Si: silicon with 2 Na and 1 H added, and 1 Si removed, in charge state −1, structure f605ec was studied in PBEsol, where its energy from the start equals -0.23 eV.
Within r²SCAN, HfO2: monoclinic HfO2 with 1 F and 2 H added, in charge state +1, structure 5f4c41 is found to have an energy from the start of -0.84 eV.